First-principles data

Compound	Symmetry	Method	Remark	Result
Ba3AsP	P21/c	HSE06	-	calculated smallest direct band-gap energy Eg,dir 1.01 eV; bandgap calculated with spin–orbit coupling (SOC) 0.98 eV
amorphous Se₀.₅₁Sb₀.₃₄Ge₀.₁₅	-	r2SCAN+rVV10	a learned potential made the glass; its conductivities tend to be high	Cahill minimum lattice thermal conductivity at room temperature 0.27 W/(m K); high-T Cahill-Watson-Pohl minimum thermal conductivity 0.28 W/(m K); longitudinal speed of sound 2.35 km/s; transverse sound velocity vt 1.25 km/s